When W5MoN6 [P3m1, #156] is calculated with PBEsol+DMFT, the coefficient of the T-linear term in the electronic heat capacity is 21.35 mJ/(mol K²).